{"formula": "fluorite-type strontium chloride", "xc": "HSE06+D3", "elastic stiffness constant C33 [GPa]": 76.8, "elastic stiffness constant C44 [GPa]": 10.6, "elastic stiffness constant C66 [GPa]": 10.6, "experimental value": "C44 9.72 GPa"}
{"formula": "Zr₄NbN₄", "sg": "#87", "case": "on the lattice of Ti4NbN4", "xc": "GGA-PBEsol", "elastic stiffness constant C33 [GPa]": 1170, "elastic stiffness constant C44 [GPa]": 126.8, "ν_VRH": 0.323, "polycrystalline longitudinal elastic wave velocity vl [km s⁻¹]": 9.297, "isotropic aggregate VS [km s⁻¹]": 4.752, "Debye temperature ΘD from the average sound velocity [K]": 724.8}